Computed values

We ran r2SCAN with spin–orbit coupling on PaBa2Rb3O6 (space group C2/m) and found that its valence spin splitting is 0.00 meV, its valence spin splitting coefficient α is 0.00 eV Å, its conduction spin splitting is 0.00 meV and its conduction spin splitting coefficient α is 0.00 eV Å.
We ran r2SCAN meta-GGA on CrZr10Sb4As (space group I422) and found that its mean Bader charge (Zr) is 0.97 e, its mean Bader charge (Cr) is -1.04 e, its mean Bader charge (Sb) is -1.72 e and its mean Bader charge (As) is -1.84 e.
When Bi2Ba2O2Te3 (space group C2/m) is calculated with DFT (PBEsol) (remark: doubtful), the mean electronic relative permittivity is 12.24 and the long-wavelength refractive index (mean over directions) is 3.499.
When a film of Co(0001) on NaCl(110) is calculated with r2SCAN+rVV10 with HSE06 band edges, the electron barrier is 2.40 eV.
When Eu3RbF10 (space group Fm-3m) (at 300 kelvin) is calculated with r2SCAN meta-GGA, the median free path (heat carriers) is 21 nm, the median speed (heat carriers) is 2.2 km/s and the median lifetime (heat carriers) is 8.0 ps.
When Ca8N4S (space group F-43m) is calculated with r2SCAN meta-GGA, the rms displacement along one axis at 0 K (Ca) is 0.051 Å, the rms displacement along one axis at 0 K (N) is 0.064 Å and the rms displacement along one axis at 0 K (S) is 0.058 Å.
When a random alloy of CuBS1.781Se0.219 (space group I-42d) is calculated with HSE06 hybrid DFT, the gaps to the conduction edge at other points (near k = (0.23, 0, 1)) is 2.97 eV.
We ran r2SCAN meta-GGA on CeLa2Si2 (space group P4/mbm) and found that its field gradient Vzz (La) is 15.1 ×10²¹ V/m², its field gradient's asymmetry (La) is 0.15, its quadrupole coupling size (La) is 75.3 MHz, its highest NQR line (La) is 16.1 MHz, its field gradient Vzz (Si) is 2.34 ×10²¹ V/m² and its field gradient's asymmetry (Si) is 0.32.
We ran HSE06+D3(BJ) on BiLaH2I4 (space group C2/m) and found that its calculated band gap is 2.38 eV.
We ran r2SCAN+U on Ca3W2Si3O12 (space group Ia-3d) and found that its energy above hull is 51 meV/atom and its density is 5.45 g/cm³.
We ran r2SCAN with spin–orbit coupling on dilithium molybdate (space group R-3) and found that its valence spin splitting is 0.00 meV, its valence spin splitting coefficient α is 0.00 eV Å, its conduction spin splitting is 0.00 meV and its conduction spin splitting coefficient α is 0.00 eV Å.
When Sc3HfN4 (space group I4/mmm) is calculated with G0W0@r2SCAN (remark: a lower bound), the lifetime of holes at 2 eV by G0W0 is 32.9 fs and the inelastic mean free path of holes at 2 eV by G0W0 is 14.5 nm.
When Ag2Zn(SCN)4 (space group C2/c) is calculated with r2SCAN meta-GGA, the distance to the next valence band is 0.01 eV.
When MgNiP4O12 (space group C2/c) is calculated with r2SCAN+U, the largest spin moment within a sphere is 1.74 μB, the mean spin splitting in the top 1 eV of filled states is 0.020 eV, the mean spin splitting in the bottom 1 eV of empty states is 0.005 eV and the best other order less best altermagnet is 0.0 meV per magnetic atom.
We ran r2SCAN meta-GGA on Al5NiMnZr (space group I4mm) and found that its reflectance (450 nm) is 49 %, its reflectance (550 nm) is 51 %, its reflectance (633 nm) is 55 % and its reflectance (650 nm) is 55 %.
When melt-quenched amorphous B20Co31Fe39Ta10 is calculated with r2SCAN meta-GGA (remark: a learned potential made the glass), the density is 9.221 g/cm³, the mean coordination is 12.1, the mean bond length is 2.493 Å and the formation energy is -0.0124 eV/atom.